formula, space group, method, result
Pb2Mn2O5, Pnma, r2SCAN with spin–orbit coupling, magnetic anisotropy energy 0.099 meV per magnetic atom
V2Ni9Sn, P4/mmm, r2SCAN with spin–orbit coupling, magnetic anisotropy energy 0.080 meV per magnetic atom; spin magnetisation 0.13 T